Computed values

DFT (r2SCAN) run on tetragonal BaTeF (P4/nmm, No. 129) finished: contrast of the reflectance between polarisations at 633 nm = 80 points, mean ε2 of the transitions between bands from 800 to 2500 nm = 0.1, mean absorption of a small sphere in water from 700 to 1350 nm = 1.0 μm² per μm³, mean absorption of a small sphere in water from 400 to 700 nm = 58.7 μm² per μm³